Formula & Symmetry & Functional & Result \\
\hline
BaNi₂Si₂ & Cmcm, no. 63 & r2SCAN meta-GGA & resistivity at 300 K (a) 25 μΩ cm; resistivity at 300 K (b) 28 μΩ cm; resistivity at 300 K (c) 26 μΩ cm \\
CaCu5-type SrPt₅ & - & PBEsol + spin-orbit coupling & resistivity at 300 K (a) 26 μΩ cm; resistivity at 300 K (c) 19 μΩ cm \\
In₄Sb₃Se & I4̄2m, no. 121 & r2SCAN meta-GGA & resistivity at 300 K (a) 57 μΩ cm; resistivity at 300 K (c) 96 μΩ cm \\
scandium trialuminide & R3̄m, no. 166 & r2SCAN meta-GGA & resistivity at 300 K (a) 14 μΩ cm; resistivity at 300 K (c) 16 μΩ cm \\
BaCuIn₂Sn & I4mm, no. 107 & PBEsol + spin-orbit coupling & resistivity at 300 K (a) 18 μΩ cm; resistivity at 300 K (c) 33 μΩ cm \\
La₃Sn₇ & Cmmm, no. 65 & r2SCAN meta-GGA & resistivity at 300 K (a) 62 μΩ cm; resistivity at 300 K (b) 120 μΩ cm; resistivity at 300 K (c) 86 μΩ cm \\
VNi₂Zn & P4/mmm, no. 123 & r2SCAN meta-GGA & resistivity at 300 K (a) 15 μΩ cm; resistivity at 300 K (c) 9.9 μΩ cm \\
Ba₃Al₂Sn₂ & Immm, no. 71 & PBEsol + spin-orbit coupling & resistivity at 300 K (a) 45 μΩ cm; resistivity at 300 K (b) 100 μΩ cm; resistivity at 300 K (c) 680 μΩ cm \\